Simulation summary

Q: What does r²SCAN+rVV10 give for C16H22O10Pb2 in P-1?
A: The volume is 9.7 Å³ per atom.

Q: What does HSE06 + SOC give for electrons in GeIr2Se5 in P2/m?
A: The Seebeck coefficient at 300 K (doping 1e+18 per cm³) is -538 μV/K, the Seebeck coefficient at 300 K (doping 1e+19 per cm³) is -340 μV/K and the Seebeck coefficient at 300 K (doping 1e+20 per cm³) is -149 μV/K.

Task: estimate the HSE06 hybrid DFT result for AuCuGa2Te4 in I-42m.
Answer: volume 28.7 Å³ per atom

Task: estimate the r2SCAN meta-GGA result for LiGaSiF6 in P312.
Answer: energy above hull 73 meV/atom, cohesive energy 4.58 eV/atom and density 3.00 g/cm³